DFT (PBEsol) run on Zr4IrCu3 (space group P4/mmm) finished: cell volume V (Z = 1) = 135.8 Å³
r2SCAN+rVV10 run on 2H-VS2 (space group P63/mmc) finished: cell volume V (6 atoms) = 106.4 Å³, volume per atom = 17.74 Å³
r2SCAN+rVV10 run on Cd3AsI2Cl (space group Pm) finished: cell volume V = 229.2 Å³, number of formula units Z = 1, volume per atom = 32.75 Å³
SevenNet-l3i5 (machine-learned potential) run on antiperovskite Ca₃SnN finished: cell volume V (5 atoms) = 117.8 Å³
HSEsol run on omega-phase Ti finished: cell volume V (3 atoms) = 49.37 Å³, volume per atom = 16.46 Å³
DFT (PBEsol) run on Lu₃GeSe₂ (space group Immm) finished: cell volume V (12 atoms) = 264.6 Å³
BLYP run on SrNi₂Mg₃ (space group P6/mmm) finished: cell volume V = 129.3 Å³, number of atoms in the cell = 6
DFT (r2SCAN) run on MgVBe₂ (space group Pmm2) finished: cell volume V (Z = 20) = 1037 Å³